Computed values

CaPd3Pt2 [P6/mmm] | DFT (r2SCAN) | energy above the hull (EAH): 100 meV atom⁻¹ | cohesive energy E_c: 4.72 eV atom⁻¹ | density of states at the Fermi energy: 0.78 per eV per atom | γ_band: 10.98 mJ/(mol K²) | ρ: 11.53 g/cm^3 | SOC-corrected formation energy: -0.411 eV atom⁻¹
orthorhombic Y2PtSi [Amm2, #38] | DFT (r2SCAN) | energy above the hull (EAH): 5 meV atom⁻¹ | cohesive energy E_c: 5.77 eV atom⁻¹ | density of states at the Fermi energy: 0.54 per eV per atom | γ_band: 5.12 mJ/(mol K²) | ρ: 7.46 g/cm^3 | SOC-corrected formation energy: -1.113 eV atom⁻¹
orthorhombic Zr3IrC [Cmcm, #63] | DFT (r2SCAN) | energy above the hull (EAH): 39 meV atom⁻¹ | cohesive energy E_c: 7.20 eV atom⁻¹ | density of states at the Fermi energy: 0.77 per eV per atom | γ_band: 9.10 mJ/(mol K²) | ρ: 9.10 g/cm^3 | SOC-corrected formation energy: -0.838 eV atom⁻¹
orthorhombic Sr3Pt3Ga8 [Immm, #71] | DFT (r2SCAN) | energy above the hull (EAH): 97 meV atom⁻¹ | cohesive energy E_c: 3.91 eV atom⁻¹ | density of states at the Fermi energy: 0.23 per eV per atom | γ_band: 7.6 mJ/(mol K²) | ρ: 8.16 g/cm^3 | SOC-corrected formation energy: -0.670 eV atom⁻¹
tetragonal ZrNiGe2 [P4/nmm, #129] | DFT (r2SCAN) | energy above the hull (EAH): 49 meV atom⁻¹ | cohesive energy E_c: 5.12 eV atom⁻¹ | density of states at the Fermi energy: 0.54 per eV per atom | γ_band: 5.08 mJ/(mol K²) | ρ: 7.58 g/cm^3
tetragonal FeNiPd [I4mm, #107] | DFT (r2SCAN) | energy above the hull (EAH): 70 meV atom⁻¹ | cohesive energy E_c: 4.54 eV atom⁻¹ | density of states at the Fermi energy: 0.65 per eV per atom | γ_band: 4.56 mJ/(mol K²) | ρ: 9.70 g/cm^3
Tl-2212 (Tl2Ba2CaCu2O8) | DFT (r2SCAN) | energy above the hull (EAH): 29 meV atom⁻¹ | cohesive energy E_c: 4.40 eV atom⁻¹ | density of states at the Fermi energy: 0.08 per eV per atom | γ_band: 3.0 mJ/(mol K²) | ρ: 7.07 g/cm^3 | SOC-corrected formation energy: -1.674 eV atom⁻¹; vs expt.: density 7.46 g/cm³ (2212, theoretical density of ideal crystal)
tetragonal VNi4Pt4 [I4/mmm, #139] | DFT (r2SCAN) | energy above the hull (EAH): 5 meV atom⁻¹ | cohesive energy E_c: 5.40 eV atom⁻¹ | density of states at the Fermi energy: 0.72 per eV per atom | γ_band: 15.30 mJ/(mol K²) | ρ: 15.2 g/cm^3 | SOC-corrected formation energy: -0.277 eV atom⁻¹
rhombohedral BaSr4Al9 [R-3m, #166] | DFT (r2SCAN) | energy above the hull (EAH): 0.0 meV atom⁻¹ | cohesive energy E_c: 3.27 eV atom⁻¹ | density of states at the Fermi energy: 0.42 per eV per atom | γ_band: 13.7 mJ/(mol K²) | ρ: 3.37 g/cm^3
tetragonal YAuO [P4/nmm, #129] | DFT (r2SCAN) | energy above the hull (EAH): 49 meV atom⁻¹ | cohesive energy E_c: 5.90 eV atom⁻¹ | density of states at the Fermi energy: 0.05 per eV per atom | γ_band: 0.33 mJ/(mol K²) | ρ: 9.39 g/cm^3 | SOC-corrected formation energy: -2.425 eV atom⁻¹
tetragonal Mn3Ni12Ga [P4/mmm, #123] | DFT (r2SCAN) | energy above the hull (EAH): 0.0 meV atom⁻¹ | cohesive energy E_c: 4.49 eV atom⁻¹ | density of states at the Fermi energy: 0.43 per eV per atom | γ_band: 16.2 mJ/(mol K²) | ρ: 8.74 g/cm^3
orthorhombic Ca2CoRh2 [Immm, #71] | DFT (r2SCAN) | energy above the hull (EAH): 42 meV atom⁻¹ | cohesive energy E_c: 4.23 eV atom⁻¹ | density of states at the Fermi energy: 0.48 per eV per atom | γ_band: 5.70 mJ/(mol K²) | ρ: 5.81 g/cm^3
monoclinic Mn2Pd2Au [C2/m, #12] | DFT (r2SCAN) | energy above the hull (EAH): 50 meV atom⁻¹ | cohesive energy E_c: 4.04 eV atom⁻¹ | density of states at the Fermi energy: 0.31 per eV per atom | γ_band: 3.65 mJ/(mol K²) | ρ: 11.24 g/cm^3 | SOC-corrected formation energy: -0.426 eV atom⁻¹
orthorhombic MnPd6Cu5 [Cmmm, #65] | DFT (r2SCAN) | energy above the hull (EAH): 0.0 meV atom⁻¹ | cohesive energy E_c: 4.16 eV atom⁻¹ | density of states at the Fermi energy: 0.25 per eV per atom | γ_band: 7.0 mJ/(mol K²) | ρ: 10.38 g/cm^3
orthorhombic TiVRu [Cmcm, #63] | DFT (r2SCAN) | energy above the hull (EAH): 73 meV atom⁻¹ | cohesive energy E_c: 5.70 eV atom⁻¹ | density of states at the Fermi energy: 0.41 per eV per atom | γ_band: 2.88 mJ/(mol K²) | ρ: 7.86 g/cm^3
tetragonal Y5PtAu4 [P4/mmm, #123] | DFT (r2SCAN) | energy above the hull (EAH): 52 meV atom⁻¹ | cohesive energy E_c: 4.98 eV atom⁻¹ | density of states at the Fermi energy: 0.54 per eV per atom | γ_band: 12.7 mJ/(mol K²) | ρ: 10.46 g/cm^3 | SOC-corrected formation energy: -1.004 eV atom⁻¹
cubic Cu3FeS4 [P-43m, #215] | DFT (r2SCAN) | energy above the hull (EAH): 49 meV atom⁻¹ | cohesive energy E_c: 3.89 eV atom⁻¹ | density of states at the Fermi energy: 0.35 per eV per atom | γ_band: 6.64 mJ/(mol K²) | ρ: 4.12 g/cm^3; vs expt.: Cu3FeS4 (idaite): density 4.2 g/cm³ (specific gravity)
trigonal ZnAl2 [P-3m1, #164] | DFT (r2SCAN) | energy above the hull (EAH): 26 meV atom⁻¹ | cohesive energy E_c: 2.86 eV atom⁻¹ | density of states at the Fermi energy: 0.33 per eV per atom | γ_band: 2.37 mJ/(mol K²) | ρ: 4.26 g/cm^3
tetragonal La2Pd4GeAs3 [P-4m2, #115] | DFT (r2SCAN) | energy above the hull (EAH): 39 meV atom⁻¹ | cohesive energy E_c: 4.67 eV atom⁻¹ | density of states at the Fermi energy: 0.38 per eV per atom | γ_band: 8.9 mJ/(mol K²) | ρ: 8.48 g/cm^3
orthorhombic NbPdTe5 [Pnma, #62] | r²SCAN+rVV10 | energy above the hull (EAH): 0.0 meV atom⁻¹ | cohesive energy E_c: 3.80 eV atom⁻¹ | density of states at the Fermi energy: 0.28 per eV per atom | γ_band: 4.62 mJ/(mol K²) | ρ: 7.20 g/cm^3 | SOC-corrected formation energy: -0.409 eV atom⁻¹
orthorhombic Y2RhIrAl4 [Amm2, #38] | DFT (r2SCAN) | energy above the hull (EAH): 31 meV atom⁻¹ | cohesive energy E_c: 5.30 eV atom⁻¹ | density of states at the Fermi energy: 0.61 per eV per atom | γ_band: 11.52 mJ/(mol K²) | ρ: 6.36 g/cm^3 | SOC-corrected formation energy: -0.902 eV atom⁻¹
rhombohedral CaY3In4 [R-3m, #166] | DFT (r2SCAN) | energy above the hull (EAH): 19 meV atom⁻¹ | cohesive energy E_c: 3.60 eV atom⁻¹ | density of states at the Fermi energy: 0.50 per eV per atom | γ_band: 9.36 mJ/(mol K²) | ρ: 5.93 g/cm^3
monoclinic ordered CaAuIn0.5Al1.5 [Cm, #8] | DFT (r2SCAN) | energy above the hull (EAH): 33 meV atom⁻¹ | cohesive energy E_c: 3.64 eV atom⁻¹ | density of states at the Fermi energy: 0.29 per eV per atom | γ_band: 2.76 mJ/(mol K²) | ρ: 6.67 g/cm^3 | SOC-corrected formation energy: -0.643 eV atom⁻¹
MgZrAgIn [Pmmm] | DFT (r2SCAN) | energy above the hull (EAH): 105 meV atom⁻¹ | cohesive energy E_c: 3.39 eV atom⁻¹ | density of states at the Fermi energy: 0.55 per eV per atom | γ_band: 5.16 mJ/(mol K²) | ρ: 6.83 g/cm^3
monoclinic V4W2Zn3C3 [C2/c, #15] | DFT (r2SCAN) | energy above the hull (EAH): 99 meV atom⁻¹ | cohesive energy E_c: 5.44 eV atom⁻¹ | density of states at the Fermi energy: 0.41 per eV per atom | γ_band: 11.6 mJ/(mol K²) | ρ: 9.10 g/cm^3 | SOC-corrected formation energy: -0.273 eV atom⁻¹
RhIrPt [P3m1] | DFT (r2SCAN) | energy above the hull (EAH): 45 meV atom⁻¹ | cohesive energy E_c: 6.07 eV atom⁻¹ | density of states at the Fermi energy: 1.31 per eV per atom | γ_band: 9.24 mJ/(mol K²) | ρ: 18.83 g/cm^3 | SOC-corrected formation energy: 0.005 eV atom⁻¹
Ta2Ni [Fmmm] | DFT (r2SCAN) | energy above the hull (EAH): 160 meV atom⁻¹ | cohesive energy E_c: 6.95 eV atom⁻¹ | density of states at the Fermi energy: 0.82 per eV per atom | γ_band: 5.82 mJ/(mol K²) | ρ: 15.12 g/cm^3 | SOC-corrected formation energy: -0.095 eV atom⁻¹
MgPd12Ag3 [P4/mmm] | DFT (r2SCAN) | energy above the hull (EAH): 19 meV atom⁻¹ | cohesive energy E_c: 3.86 eV atom⁻¹ | density of states at the Fermi energy: 1.06 per eV per atom | γ_band: 40.0 mJ/(mol K²) | ρ: 10.98 g/cm^3
orthorhombic CaCuAl2 [Cmcm, #63] | DFT (r2SCAN) | energy above the hull (EAH): 0.0 meV atom⁻¹ | cohesive energy E_c: 3.65 eV atom⁻¹ | density of states at the Fermi energy: 0.36 per eV per atom | γ_band: 3.36 mJ/(mol K²) | ρ: 3.41 g/cm^3
La8NSe4S3 [R-3m] | r²SCAN+rVV10 | energy above the hull (EAH): 22 meV atom⁻¹ | cohesive energy E_c: 5.91 eV atom⁻¹ | density of states at the Fermi energy: 0.45 per eV per atom | γ_band: 17.0 mJ/(mol K²) | ρ: 6.18 g/cm^3
cubic Sr2RhTiO6 [Fm-3m, #225] | DFT (r2SCAN) | energy above the hull (EAH): 0.0 meV atom⁻¹ | cohesive energy E_c: 5.74 eV atom⁻¹ | density of states at the Fermi energy: 0.28 per eV per atom | γ_band: 6.6 mJ/(mol K²) | ρ: 5.86 g/cm^3
Zr4Ge2CN [P-3m1] | DFT (r2SCAN) | energy above the hull (EAH): 115 meV atom⁻¹ | cohesive energy E_c: 6.45 eV atom⁻¹ | density of states at the Fermi energy: 0.39 per eV per atom | γ_band: 7.28 mJ/(mol K²) | ρ: 6.87 g/cm^3